r²SCAN gives Th3GeO4 (space group P4/mmm) a unit-cell volume of 140.6 Å³ and a number of atoms in the cell of 8. WC predicts that GaCaLi (space group #187) has a unit-cell volume (9 atoms) of 202.0 Å³. GGA-PBE predicts that ZnPd<sub>2</sub>La (space group #63) has a unit cell volume (16 atoms) of 319.7 Å³. MACE-MPA-0 (machine-learned potential) predicts that SnTiSr<sub>2</sub>O<sub>6</sub> (space group #87) has a volume of the unit cell (Z = 2) of 258.4 Å³. GFN1-xTB (tight binding) predicts that SnSi11 (space group P3m1) has a unit cell volume of 272.4 Å³ and a number of formula units Z of 1. r²SCAN gives Cu<sub>2</sub>La<sub>3</sub>Ca (space group #26) a unit-cell volume (12 atoms) of 338.6 Å³ and a volume per atom of 28.22 Å³. SevenNet-l3i5 (machine-learned potential) predicts that MoV<sub>2</sub>C<sub>2</sub> (space group #36) has a cell volume V of 206.2 Å³, a number of formula units Z of 4 and a volume per atom of 10.31 Å³. GGA-PBEsol predicts that Bi<sub>3</sub>CuAuCo (space group #164) has a volume of the conventional unit cell (12 atoms) of 255.4 Å³. revTPSS gives TcY<sub>8</sub>Si<sub>7</sub>O<sub>28</sub> (space group #8) a unit cell volume of 1181 Å³, a number of formula units Z of 2 and a volume per atom of 13.42 Å³. HSE gives Ti<sub>6</sub>SiAs (space group #200) a cell volume V (8 atoms) of 123.6 Å³ and a volume per atom of 15.46 Å³. LDA predicts that Ca<sub>3</sub>NF<sub>3</sub> (space group #221) has a cell volume (Z = 1) of 102.8 Å³ and a volume per atom of 14.69 Å³. MACE-MPA-0 (machine-learned potential) predicts that Sr2HfO4 (space group Pbam) has a unit-cell volume of 212.1 Å³ and a number of atoms in the cell of 14. r²SCAN+U predicts that VCaO<sub>3</sub> (space group #14) has a cell volume (20 atoms) of 215.2 Å³. r²SCAN predicts that SrCaTi2O6 (space group P4/mmm) has a conventional cell volume of 116.8 Å³ and a number of atoms in the cell of 10. MACE-MPA-0 (machine-learned potential) predicts that Ta<sub>3</sub>HfC<sub>2</sub>N<sub>2</sub> (space group #156) has a unit cell volume (8 atoms) of 91.11 Å³. r²SCAN+rVV10 gives Ac<sub>3</sub>NaSe<sub>4</sub> (space group #221) a unit-cell volume (8 atoms) of 244.2 Å³.